Computed values

InNa$_{4}$ScTe$_{8}$Y$_{2}$ in C2/m, No. 12 / MACE-MPA-0 (machine-learned potential) / cell volume (32 atoms) 1005 Å³ / volume per atom 31.41 Å³
Ag$_{3}$HgNb$_{6}$ in Amm2, No. 38 / PBEsol / cell volume (Z = 2) 349.9 Å³